Calculated properties

Cd3MgS3Se (Amm2)
functional: MACE-MPA-0+D3(BJ) (machine-learned potential)
average volume per atom: 25.4 A^3/atom

In7Pb2 (P-31m)
functional: r2SCAN
formation energy: 0.01 eV atom⁻¹

TaVTi4Ga2 (I4/mmm)
functional: PBEsol
lowest q = 0 optical phonon frequency ν_opt (minus sign if imaginary): 78.78 cm⁻¹

GeAs2Se5 (P1), no spin
functional: r2SCAN+rVV10
calculated smallest direct gap: 1.45 eV